* TiNiSi-type CoMnSi: r2SCAN wavenumber shift per unit pressure of the highest-lying mode 3.7 cm-1/GPa, −d ln ω_max/d ln V 1.37, minimum mode Grüneisen parameter for frequencies at or above 50 cm-1 0.4, bulk modulus 162 GPa